Calculated properties

C14H15Cl2NS [P-1]; r²SCAN+rVV10; C$_{11}$ 20.2 GPa; C$_{12}$ 9.1 GPa; C$_{13}$ 8.9 GPa; C$_{22}$ 21.8 GPa; C$_{23}$ 8.2 GPa; C$_{33}$ 17.9 GPa
ScMg$_2$Au [F$\bar{4}$3m]; DFT (r2SCAN); abs. cross section per particle volume (small sphere in water, 400–700 nm) 18 μm²/μm³; abs. cross section per particle volume (small sphere in water, 700–1350 nm) 5.1 μm²/μm³
RbNaGeO3 [Pna21]; r²SCAN shifted to the HSE06 gap; long-wavelength refractive index 1.65; ε$_∞$ 2.73; real part of the complex refractive index at 589 nm 1.67; long-wavelength refractive-index anisotropy 0.041; optical birefringence at 589 nm 0.042; Abbe number 48
ilmenite-type MnSnO$_3$, neutral vacancy on the oxygen sublattice, O-rich growth conditions; r²SCAN+U; E$_{form}$ 4.42 eV
PtF3 [R-3]; DFT (r2SCAN); B$_0$ 43 GPa
Ba3Al2Bi4 [C2/m]; DFT (r2SCAN); mean separation ⟨d⟩ between aluminum and its 4 closest neighbors 2.857 Å
LaYO$_3$ [R$\bar{3}$], -1.5% isotropic strain within the (11$\bar{2}$0) plane; hybrid DFT (HSE06) (remark: doubtful); orientationally averaged effective hole mass (harmonic average) 1.374 m0
C$_{20}$H$_{12}$FIO$_2$S [P$\bar{1}$]; r²SCAN+rVV10; magnitude of C$_Q$(I) 1809 MHz; highest NQR transition frequency for I 543 MHz; main component V$_{zz}$ of the EFG tensor at F 27.2 ×10²¹ V/m²; F quadrupolar asymmetry parameter η$_Q$ 0.21
NiN$_4$H$_6$O$_4$ [C2/m], under 4 GPa pressure; HSE06+BSE; spectral position of the lowest-energy bright exciton 1.777 eV
SrCu2Sn [P63/mmc]; PET-OMAD-S (machine-learned potential); atomic volume 22.3 Å3/atom
Li$_2$MgSi [P$\bar{4}$3m], substitutional terbium impurity at the lithium site, crystallographic site 4e at (0.23, 0.23, 0.23), synthesis conditions most favoring the defect; r²SCAN with HSE06 band edges (remark: further charges may be stable); formation energy in the +2 charge state with the Fermi level at the valence band maximum 1.23 eV; formation energy in the +1 charge state with the Fermi level at the valence band maximum 1.64 eV
monoclinic NdCuS$_2$(001) with a hexagonal GaS(0001) overlayer; r²SCAN+rVV10; work of separation per unit area 0.248 J/m2; shortest film–substrate distance 3.16 Å; interface dipole (ID) -0.125 eV
La$_4$Sn$_2$O [I4/mmm]; DFT (r2SCAN); atomic volume 29.9 Å3/atom
BaAu$_2$Bi$_2$ [P2$_1$/m]; r²SCAN+rVV10; C$_{46}$ -1.8 GPa
La$_2$Pd$_3$CuSb$_4$ [P$\bar{4}$m2]; DFT (r2SCAN); imaginary part of the interband dielectric function at 3 eV 12; imaginary part of the interband dielectric function at 5 eV 8.2
P-4m2 InGaP2(100) [zincblende (110)] on R-3c RhF3(10-14); r²SCAN+rVV10 with HSE06 band edges; valence band offset E$_v$(InGaP$_2$) − E$_v$(RhF$_3$) 0.93 eV; conduction band offset E$_c$(InGaP$_2$) − E$_c$(RhF$_3$) -0.49 eV
CaNi$_2$Sn$_2$ [C2/m]; DFT (r2SCAN); energy width ΔE of the hyperbolic window 0.00 eV; average interband contribution to Im(ε) in the 800–2500 nm range 32
La$_4$Sc [I4/mmm]; DFT (r2SCAN); shear modulus G 18.7 GPa; E-modulus 45.4 GPa; Poisson ratio 0.21; theoretical density 5.62 g/cm3; bulk modulus B 25.7 GPa; elastic anisotropy (universal index) 1.7
PbUZrO$_6$ [P$\bar{3}$1c]; DFT (r2SCAN); energy above the convex hull 82 meV atom⁻¹; E$_{coh}$ per atom 6.39 eV atom⁻¹; theoretical density 7.32 g/cm3; formation energy per atom including spin-orbit coupling -2.935 eV atom⁻¹
KCu2VS4 [Ama2]; DD-RSH-CAM with spin-orbit coupling; calculated band gap E$_g$ 2.84 eV
Na$_2$HF [R$\bar{3}$m]; DFT (r2SCAN); energy above the convex hull 6 meV atom⁻¹; E$_{coh}$ per atom 2.96 eV atom⁻¹; theoretical density 2.14 g/cm3
LaYAsTe [R3m]; r²SCAN+rVV10; main component V$_{zz}$ of the EFG tensor at As 0.75 ×10²¹ V/m²; As quadrupolar asymmetry parameter η$_Q$ 0.00; magnitude of C$_Q$(As) 5.61 MHz; highest NQR transition frequency for As 2.80 MHz; main component V$_{zz}$ of the EFG tensor at Te 1.33 ×10²¹ V/m²; Te quadrupolar asymmetry parameter η$_Q$ 0.00
Ca$_4$Ta$_2$O$_9$ [P$\bar{3}$c1]; DFT (r2SCAN); cohesive energy per atom with spin-orbit coupling (SOC) 6.59 eV atom⁻¹
In$_2$Al$_3$As$_3$Bi$_2$ [R3m]; DFT (r2SCAN); enthalpy of formation -0.23 eV atom⁻¹